{"formula": "Y2OS2", "sg": "P2_1/c", "xc": "G₀W₀@r2SCAN", "calculated band gap by G0W0 [eV]": 4.09}
{"formula": "Heusler Ru2TiSn", "sg": "Fm-3m", "xc": "r2SCAN with HSE06 band edges", "p type limit above valence band [eV]": -1.83, "n type limit below conduction band [eV]": 0.21}
{"formula": "ordered Ti2Mo0.5W0.5Al3", "sg": "C2/m", "xc": "r²SCAN", "density [g/cm³]": 5.613, "mean distance to the nearest neighbour [Å]": 2.702, "lattice constant a [Å]": 8.103, "lattice constant b [Å]": 8.408, "lattice constant c [Å]": 5.859, "β of the conventional cell [°]": 110.2}
{"formula": "ZrO2", "case": "Sn migration by the vacancy mechanism, monoclinic, on Zr's site, paired with a vacancy of Zr, charge -4", "xc": "r²SCAN", "remark": "this method missed its lab check", "migration barrier (along [0 0 1]) [eV]": 2.37}
{"formula": "CsCdAsSe3", "sg": "P21/c", "case": "Cd on Cs's site", "xc": "r2SCAN+rVV10 with HSE06 band edges", "emission width at 300 K (hole capture at charge 0) [eV]": 0.42}
{"formula": "Si3Ge(112) [P-4m2] [diamond structure (110)]/ZnSe(110) [F-43m]", "xc": "r2SCAN+rVV10", "work of separation [J/m²]": 1.77, "shortest distance across [Å]": 2.36, "interface dipole [eV]": 0.30}
{"formula": "Ag2CuSr3", "sg": "Pnma", "xc": "r²SCAN", "states at the Fermi level per eV per atom of its element (Sr 4d)": 0.54, "states at the Fermi level per eV per atom of its element (Cu 3d)": 0.054, "states at the Fermi level per eV per atom of its element (Ag 4d)": 0.025}
{"formula": "BaAg2", "sg": "P6/mmm", "xc": "PET-OMat-S (machine-learned potential)", "bulk modulus [GPa]": 31}